Calculated properties

Fe6GaGe (space group No. 123); DFT-r2SCAN; cell volume: 97.20 Å³; number of formula units Z: 1
tetragonal Y2Ge2O7; DFT-r2SCAN; volume of the unit cell: 578.6 Å³; number of formula units Z: 4
MnV2O6 (space group No. 5); DFT-r2SCAN; conventional cell volume: 411.8 Å³; number of atoms in the cell: 18
SiHfCN (space group P4/mmm); DFT-PBEsol; unit cell volume (4 atoms): 43.99 Å³; volume per atom: 11.00 Å³
HfSnSi2O8 (space group I-4m2); DFT-PBEsol; unit-cell volume: 257.3 Å³; number of atoms in the cell: 24
Zr3Ti2Si3 (space group No. 193); MACE-MPA-0 (machine-learned potential); unit cell volume: 280.4 Å³; number of formula units Z: 2; volume per atom: 17.53 Å³
SnGeSi (space group C2/m); DFT-PBEsol; cell volume V (Z = 4): 304.4 Å³
Ni6SiSb (space group P4/mmm); DFT-PBEsol; unit-cell volume (8 atoms): 91.28 Å³
MoReS2Te2 (space group P-6m2); DFT (LDA); volume of the unit cell (Z = 1): 121.8 Å³
Ca4GeN4 (space group No. 2); DFT-r2SCAN; volume of the conventional unit cell: 273.6 Å³; number of formula units Z: 2
Ge9C5 (space group R3m); DFT-r2SCAN; unit cell volume (hexagonal axes): 617.5 Å³; number of atoms in the cell: 42
BaHfP2 (space group No. 166); DFT-r2SCAN; unit cell volume (hexagonal axes): 295.0 Å³; number of formula units Z: 3; volume per atom: 24.58 Å³